{"compound": "monoclinic ordered CdI1.5Cl1.5", "space_group": "C2, no. 5", "system": "(001) plane strained biaxially by +3%", "method": "hybrid DFT (HSE06)", "computed energy band gap [eV]": 3.4}
{"compound": "orthorhombic BeNa2Br4", "space_group": "Pnma, no. 62", "method": "r2SCAN+rVV10", "computed energy band gap [eV]": 5.3}
{"compound": "monoclinic SrNaPS4", "space_group": "P21/m, no. 11", "method": "hybrid DFT (HSE06)", "computed energy band gap [eV]": 3.5}
{"compound": "tetragonal GaNi5Si", "space_group": "P4/mmm, no. 123", "method": "r2SCAN+rVV10", "computed energy band gap [eV]": 0.0}
{"compound": "monoclinic lithium trihydrogen selenite", "space_group": "Pc, no. 7", "method": "HSE06+D3", "computed energy band gap [eV]": 6.0, "measured": "optical gap = 4.9 eV (single crystal, 298 K, approximate value, optical absorption edge)"}
{"compound": "orthorhombic Pd2CoSe4", "space_group": "Imma, no. 74", "method": "hybrid DFT (HSE06)", "computed energy band gap [eV]": 0.0}
{"compound": "trigonal In2SiSTe2", "space_group": "P3m1, no. 156", "method": "optPBE-vdW", "computed energy band gap [eV]": 0.0}
{"compound": "monoclinic MnRaCl5", "space_group": "Cc, no. 9", "method": "hybrid DFT (HSE06)", "computed energy band gap [eV]": 2.5}
{"compound": "trigonal Cd2HgS2Te", "space_group": "P3m1, no. 156", "method": "HSE03", "computed energy band gap [eV]": 0.0}
{"compound": "monoclinic SnV2P3O12", "space_group": "C2, no. 5", "method": "r2SCAN+U", "computed energy band gap [eV]": 0.7}
{"compound": "monoclinic TcPb7S24", "space_group": "Cm, no. 8", "method": "r2SCAN+rVV10", "computed energy band gap [eV]": 0.1}
{"compound": "cubic WYBaRbO6", "space_group": "F-43m, no. 216", "method": "hybrid DFT (HSE06)", "computed energy band gap [eV]": 3.9}